Compound, Space group, measured, Theory, Result
monoclinic Cu2 Fe1 Pt8, C2/m, -, r²SCAN, energy above hull 35 meV/atom; cohesive energy 5.43 eV/atom; states at Fermi level 0.78 per eV per atom; unenhanced Sommerfeld coefficient 20.1 mJ/(mol K²); density 18.19 g/cm³; formation energy with spin-orbit coupling -0.158 eV/atom
YCuAs2, I4/mmm, -, r²SCAN, energy above hull 17 meV/atom; cohesive energy 4.36 eV/atom; states at Fermi level 0.19 per eV per atom; unenhanced Sommerfeld coefficient 1.76 mJ/(mol K²); density 6.69 g/cm³
rhombohedral Ca1 N2 Zr1, R-3m, -, r²SCAN, isochoric heat capacity (50 K) 7.6 J/(mol K); isochoric heat capacity (100 K) 29.2 J/(mol K); isochoric heat capacity (200 K) 62.8 J/(mol K); isochoric heat capacity (298 K) 79.2 J/(mol K); isochoric heat capacity (600 K) 93.6 J/(mol K); isochoric heat capacity (1000 K) 97.6 J/(mol K)
tetragonal ordered BaS0.25Se0.75, P4/mmm, -, PET-OMAD-S (machine-learned potential), lowest optical phonon at the zone centre (negative if imaginary) 36.25 cm⁻¹; mean linear thermal expansion coefficient at 300 K 14.75 10⁻⁶/K; thermal expansion coefficient across the c axis at 300 K 15.57 10⁻⁶/K; thermal expansion coefficient along the c axis at 300 K 13.09 10⁻⁶/K; mean Grüneisen parameter at 300 K 1.489; heat capacity at constant pressure at 300 K 49.80 J/(mol K)
Pt2AuSi4, R-3m, -, r²SCAN, energy above hull 51 meV/atom; cohesive energy 5.13 eV/atom; states at Fermi level 0.23 per eV per atom; unenhanced Sommerfeld coefficient 3.85 mJ/(mol K²); density 9.99 g/cm³; formation energy with spin-orbit coupling -0.351 eV/atom
cubic Gd1 Pd3, Pm-3m, -, r²SCAN, energy above hull 0.0 meV/atom; cohesive energy 4.93 eV/atom; states at Fermi level 0.27 per eV per atom; unenhanced Sommerfeld coefficient 2.56 mJ/(mol K²); density 11.36 g/cm³
chalcopyrite CuInSe2, I-42d, "linear thermal expansion coefficient 6.6 10⁻⁶/K, standard entropy 163 J/(mol K) (298 K, EMF)", r²SCAN, mean linear thermal expansion coefficient at 300 K 8.289 10⁻⁶/K; mean Grüneisen parameter at 300 K 0.932; heat capacity at constant pressure at 300 K 96.32 J/(mol K); entropy at 298.15 K 158.96 J/(mol K)
cubic Cu1 Ga1 Rh1 Zr1, F-43m, -, r²SCAN, energy above hull 105 meV/atom; cohesive energy 5.04 eV/atom; states at Fermi level 0.64 per eV per atom; unenhanced Sommerfeld coefficient 6.04 mJ/(mol K²); density 8.86 g/cm³